Computed values

Bi₂Sr₃Ba₃N₂ (P6₃/mmc) by the Wannier-Mott model (on r2SCAN's masses and permittivity) (remark: by the Wannier-Mott model) -> computed exciton binding energy Eb accounted for in the optical band gap 0.02 eV